Compound & Method & Fluorine adsorption energy E_ads at the HSE06-D4 level [eV] \\
\hline
CaFe2O4-type BaLa2O4(100) & the study of adsorption in HSE06+D4 (starting from r²SCAN's structures) & 0.067 \\